Calculated properties

| crystal | symmetry | case | functional | remark | result |
|---|---|---|---|---|---|
| Rh2Ag | P-3m1 | - | revTPSS | - | E_form 0.2 eV atom⁻¹ |
| LaP6N12H4 | Aem2 | - | r2SCAN meta-GGA | - | lanthanum electric field gradient (V_zz) 14.3 ×10²¹ V/m²; asymmetry parameter of the electric field gradient at La 0.89; La quadrupolar coupling constant C_Q (absolute value) 71.2 MHz; highest La NQR frequency 13.9 MHz |
| amorphous Hf57Al43 oxynitride with 21% N | - | - | r²SCAN+rVV10 | a learned potential made the glass | harmonic specific heat at 500 K 0.409 J/g·K; harmonic specific heat at 600 K 0.426 J/g·K |
| PtAlIn | P4/nmm | superlattice with a 1 + 1 repeat | r²SCAN+SOC | - | E_form -0.8 eV atom⁻¹ |
| Ga4SnAs2Se | I-42m | - | vdW-DF-cx | - | E_form -0.2 eV atom⁻¹ |
| VFe2Pt3 | P4/mmm | - | r2SCAN meta-GGA | - | volume dependence of the magnetic moment, ∂ln m/∂ln V 0.43; bulk modulus 229 GPa |
| PdPt12In3 | P4/mmm | - | r2SCAN meta-GGA | metallic, and in good metals electrons carry most of the heat | bulk/shear modulus ratio 3.70; longitudinal wave speed c_L 4.11 km/s; speed of sound (transverse waves) 1.83 km/s; Debye velocity 2.07 km/s; θ_D 245 K; minimum lattice thermal conductivity 0.68 W/(m K) |
| KHgAs | P63/mmc | hole carriers | r²SCAN+SOC | The undoped crystal's own electrons and holes change the coefficient by 10 μV/K or more up to 10²⁰ per cm³ at 300 K, up to 10²⁰ at 600 K and up to 10²⁰ at 900 K, and the second set's often at heavier doping and lower temperature too. Those values, of which some even have their sign reversed, hang on the gap, and on giving electrons and holes the same relaxation time. r2SCAN usually makes a gap too narrow | absolute Seebeck coefficient S(T = 300 K) at doping level N = 1e+18 cm⁻³ -69 μV K⁻¹; absolute Seebeck coefficient S(T = 300 K) at doping level N = 1e+20 cm⁻³ 138 μV K⁻¹; absolute Seebeck coefficient S(T = 300 K) at doping level N = 1e+21 cm⁻³ 26 μV K⁻¹ |
| Pd5CuAl4 | P4/mmm | - | r2SCAN meta-GGA | metallic, and in good metals electrons carry most of the heat | bulk/shear modulus ratio 3.51; longitudinal wave speed c_L 5.32 km/s; speed of sound (transverse waves) 2.42 km/s; Debye velocity 2.73 km/s; θ_D 337 K; minimum lattice thermal conductivity 0.97 W/(m K) |
| AgAlSe2(103) covered by CuInSe2(103), fit 2 | - | - | HSE06 hybrid DFT | not checked against measurements | hole barrier from CuInSe2 into AgAlSe2 0.69 eV; electron barrier from AgAlSe2 into CuInSe2 -0.89 eV |
| BaMgSe2 | Cmcm | n-type carriers | HSE06+SOC | - | maximum power factor divided by relaxation time at 300 K 2.9 ×10¹⁰ W/(m K² s); maximum power factor divided by relaxation time at 600 K 8.2 ×10¹⁰ W/(m K² s); maximum power factor divided by relaxation time at 900 K 15 ×10¹⁰ W/(m K² s) |
| Bi2OS2 | P4/nmm | Pd interstitial (Pd_i) | r²SCAN+rVV10, against HSE06's band edges | - | donor transition level below the conduction band minimum 0.88 eV; ionisation energy of the defect's deepest level with respect to the closer band edge 0.41 eV |
| EuPdPtAl2 | P4/nmm | - | r2SCAN meta-GGA | - | mean atomic volume 19 Å3/atom |
| Sr2Ir2Ga | C2/c | - | r2SCAN meta-GGA | - | optical absorption per unit volume of a small spherical particle in water between 400 and 700 nm 15 μm²/μm³; optical absorption per unit volume of a small spherical particle in water between 700 and 1350 nm 6.1 μm²/μm³ |
| P-43m Cu3TaS4(110) on F-43m BeTe(110) | - | - | r²SCAN+rVV10 | - | shortest nearest-neighbour distance across the interface 2.15 Å |
| AuAlS2 | Pccm | - | r²SCAN+rVV10 | - | average volume of gold atoms by Bader partitioning 26.4 Å^3; average volume of aluminum atoms by Bader partitioning 5.3 Å^3; average volume of sulfur atoms by Bader partitioning 28.3 Å^3 |